Calculated properties

Formula & Symmetry & Theory & Result \\
\hline
3C-SiC & F-43m & RPBE & volume of the unit cell (8 atoms) 85.05 Å³ \\
tetragonal WSi₂ & - & MS2 & volume of the unit cell 80.04 Å³; number of atoms in the cell 6; volume per atom 13.34 Å³ \\
Ba₃AlAs₃ & Cmce & PBEsol & volume of the unit cell (Z = 8) 1776 Å³ \\
LaYLu2O6 & P4/mmm & mBEEF & volume of the unit cell 148.3 Å³; number of atoms in the cell 10 \\
zinc-blende GaP & F-43m & BEEF-vdW & volume of the unit cell (Z = 4) 168.8 Å³ \\
Ir7NiSnGe3 & Cm & r²SCAN & volume of the unit cell (Z = 2) 350.4 Å³ \\
La₅Si₃ & I4/mcm & vdW-DF-cx & volume of the unit cell (32 atoms) 857.0 Å³; volume per atom 26.78 Å³ \\
Ti₄CoPd & P4/mmm & OFR2 & volume of the unit cell 89.08 Å³; number of atoms in the cell 6; volume per atom 14.85 Å³ \\